DFT-r2SCAN gives triclinic Co6Ni5 (P-1, triclinic) a net magnetic moment of 14.5 μB/formula unit.
r2SCAN+rVV10 predicts that Ag3TeI (Cc) has a total spin moment of 0.00 μB per formula unit.